## potassium hypomanganate [No. 121]
r2SCAN meta-GGA results
unit cell volume (16 atoms): 291.8 Å³
volume per atom: 18.24 Å³

## BaRhO6I [No. 149]
r2SCAN+D3(BJ)-ATM results
volume of the conventional unit cell: 136.7 Å³
number of formula units Z: 1

## AuSb2P [No. 25]
r2SCAN meta-GGA results
cell volume V (Z = 1): 92.16 Å³

## Au2Cu [Pnma]
WC results
unit-cell volume (Z = 4): 186.0 Å³

## BSiPN4 [No. 146]
optPBE-vdW results
unit cell volume (hexagonal axes): 251.2 Å³
number of atoms in the cell: 21

## Ti13W2O32 [No. 25]
r2SCAN+U results
cell volume V: 507.6 Å³
number of atoms in the cell: 47

## SrCaHfRuO6 [No. 82]
DFT (PBEsol) results
unit-cell volume: 246.6 Å³
number of formula units Z: 2

## C6H5N3O [No. 14]
r2SCAN+rVV10 results
conventional cell volume (Z = 4): 571.2 Å³

## C14H18Cl2N2O2Pd [P21/c]
r2SCAN+rVV10 results
conventional cell volume (Z = 2): 755.8 Å³
volume per atom: 9.690 Å³

## KTiTe [No. 129]
r2SCAN+rVV10 results
volume of the conventional unit cell (Z = 2): 203.2 Å³

## Ru4NiCu5 [P3m1]
MACE-MPA-0 (machine-learned potential) results
conventional cell volume (Z = 1): 128.1 Å³

## Ni3O4 spinel
DFT (PBEsol) results
remark: not the ground state; doubtful
unit cell volume (56 atoms): 514.4 Å³

## CaNiMoO4(O2) [P-1]
r2SCAN+U results
unit cell volume (Z = 2): 215.5 Å³
volume per atom: 11.97 Å³

## RbCl2 [No. 139]
PBEsol+D4 results
unit cell volume (12 atoms): 392.1 Å³

## ScAl2N3 [No. 8]
PET-MAD-S 1.6 (machine-learned potential) results
unit cell volume: 278.5 Å³
number of formula units Z: 4

## HfTaGe [Ima2]
r2SCAN-L results
volume of the unit cell: 214.7 Å³
number of atoms in the cell: 12